Q: What does PBEsol give for InB3NP3 in #6?
A: The refractive index at 193 nm is 1.578 and the extinction coefficient at 193 nm is 2.288.